glassy Y–Al–O–N (32.3 at.% Y, 8.6 at.% Al, 55 at.% O and 4.1 at.% N) by r2SCAN+rVV10 (remark: a learned potential made the glass; this method failed its lab check; its conductivities tend to be low) => Allen-Feldman thermal conductivity (600 K) 1.02 W/(m K)
amorphous Al78P12Si10 oxide by r2SCAN+rVV10 (remark: a learned potential made the glass; this method failed its lab check; its conductivities tend to be low) => Allen-Feldman thermal conductivity (100 K) 0.478 W/(m K), Allen-Feldman thermal conductivity (150 K) 0.734 W/(m K), Allen-Feldman thermal conductivity (200 K) 0.931 W/(m K), Allen-Feldman thermal conductivity (250 K) 1.08 W/(m K), Allen-Feldman thermal conductivity (400 K) 1.32 W/(m K), Allen-Feldman thermal conductivity (500 K) 1.41 W/(m K)
amorphous Ge28S56Se16 by r2SCAN+rVV10 (remark: a learned potential made the glass; this method failed its lab check; its conductivities tend to be low) => Allen-Feldman thermal conductivity (600 K) 0.174 W/(m K)
amorphous Si76H24 at 2.129 g/cm³ by r2SCAN+rVV10 (remark: a learned potential made the glass; this method failed its lab check; its conductivities tend to be low) => Allen-Feldman thermal conductivity (100 K) 0.364 W/(m K), Allen-Feldman thermal conductivity (150 K) 0.466 W/(m K), Allen-Feldman thermal conductivity (200 K) 0.526 W/(m K), Allen-Feldman thermal conductivity (250 K) 0.562 W/(m K), Allen-Feldman thermal conductivity (400 K) 0.612 W/(m K), Allen-Feldman thermal conductivity (500 K) 0.625 W/(m K)
glassy In–Al–Sn–Ga–O (28.7 at.% In, 5.1 at.% Al, 3.1 at.% Sn, 2.4 at.% Ga and 60.6 at.% O) by r2SCAN+rVV10 (remark: a learned potential made the glass; this method failed its lab check; its conductivities tend to be low) => Allen-Feldman thermal conductivity (600 K) 0.874 W/(m K)
amorphous Sn51Zn35In14 oxide by r2SCAN+rVV10 (remark: a learned potential made the glass; this method failed its lab check; its conductivities tend to be low) => Allen-Feldman thermal conductivity (600 K) 0.904 W/(m K)
glassy Al–La–Si–O (21 at.% Al, 12 at.% La, 5.8 at.% Si and 61.2 at.% O) by r2SCAN+rVV10 (remark: a learned potential made the glass; this method failed its lab check; its conductivities tend to be low) => Allen-Feldman thermal conductivity (100 K) 0.389 W/(m K), Allen-Feldman thermal conductivity (150 K) 0.552 W/(m K), Allen-Feldman thermal conductivity (200 K) 0.669 W/(m K), Allen-Feldman thermal conductivity (250 K) 0.753 W/(m K), Allen-Feldman thermal conductivity (400 K) 0.891 W/(m K), Allen-Feldman thermal conductivity (500 K) 0.936 W/(m K)
glassy Zr–Ba–O (23.7 at.% Zr, 14.5 at.% Ba and 61.8 at.% O) by r2SCAN+rVV10 (remark: a learned potential made the glass; this method failed its lab check; its conductivities tend to be low) => Allen-Feldman thermal conductivity (100 K) 0.344 W/(m K), Allen-Feldman thermal conductivity (150 K) 0.456 W/(m K), Allen-Feldman thermal conductivity (200 K) 0.535 W/(m K), Allen-Feldman thermal conductivity (250 K) 0.589 W/(m K), Allen-Feldman thermal conductivity (400 K) 0.672 W/(m K), Allen-Feldman thermal conductivity (500 K) 0.696 W/(m K)
glassy Al–Si–La–O–N (22.4 at.% Al, 12.2 at.% Si, 6.1 at.% La, 43.9 at.% O and 15.4 at.% N) by r2SCAN+rVV10 (remark: a learned potential made the glass; this method failed its lab check; its conductivities tend to be low) => Allen-Feldman thermal conductivity (600 K) 1.19 W/(m K)
glassy GeSiSbTe (atomic ratio Ge:Si:Sb:Te = 21:6:28:45) by r2SCAN+rVV10 (remark: a learned potential made the glass; this method failed its lab check; its conductivities tend to be low) => Allen-Feldman thermal conductivity (600 K) 0.145 W/(m K)
glassy C:H (72 at.% C and 28 at.% H, mass density 2.498 g cm⁻³) by r2SCAN+rVV10 (remark: a learned potential made the glass; the glass is under strong stress; this method failed its lab check; its conductivities tend to be low) => Allen-Feldman thermal conductivity (600 K) 2.65 W/(m K)
amorphous Si94Mg6 oxynitride with 73% N by r2SCAN+rVV10 (remark: a learned potential made the glass; this method failed its lab check; its conductivities tend to be low) => Allen-Feldman thermal conductivity (100 K) 0.460 W/(m K), Allen-Feldman thermal conductivity (150 K) 0.740 W/(m K), Allen-Feldman thermal conductivity (200 K) 0.956 W/(m K), Allen-Feldman thermal conductivity (250 K) 1.12 W/(m K), Allen-Feldman thermal conductivity (400 K) 1.41 W/(m K), Allen-Feldman thermal conductivity (500 K) 1.51 W/(m K)
amorphous C60H40 at 2.467 g/cm³ by r2SCAN+rVV10 (remark: a learned potential made the glass; the glass is under strong stress; this method failed its lab check; its conductivities tend to be low) => Allen-Feldman thermal conductivity (600 K) 2.41 W/(m K)
glassy GeAsSbSe (atomic ratio Ge:As:Sb:Se = 12:17:27:44) by r2SCAN+rVV10 (remark: a learned potential made the glass; this method failed its lab check; its conductivities tend to be low) => Allen-Feldman thermal conductivity (100 K) 0.136 W/(m K), Allen-Feldman thermal conductivity (150 K) 0.143 W/(m K), Allen-Feldman thermal conductivity (200 K) 0.147 W/(m K), Allen-Feldman thermal conductivity (250 K) 0.148 W/(m K), Allen-Feldman thermal conductivity (400 K) 0.150 W/(m K), Allen-Feldman thermal conductivity (500 K) 0.150 W/(m K)
glassy In–Zn–Sn–O (17.1 at.% In, 13.4 at.% Zn, 10.2 at.% Sn and 59.3 at.% O) by r2SCAN+rVV10 (remark: a learned potential made the glass; this method failed its lab check; its conductivities tend to be low) => Allen-Feldman thermal conductivity (100 K) 0.457 W/(m K), Allen-Feldman thermal conductivity (150 K) 0.598 W/(m K), Allen-Feldman thermal conductivity (200 K) 0.694 W/(m K), Allen-Feldman thermal conductivity (250 K) 0.759 W/(m K), Allen-Feldman thermal conductivity (400 K) 0.857 W/(m K), Allen-Feldman thermal conductivity (500 K) 0.886 W/(m K)
glassy GeAsSbSe (atomic ratio Ge:As:Sb:Se = 23:18:18:41) by r2SCAN+rVV10 (remark: a learned potential made the glass; this method failed its lab check; its conductivities tend to be low) => Allen-Feldman thermal conductivity (600 K) 0.157 W/(m K)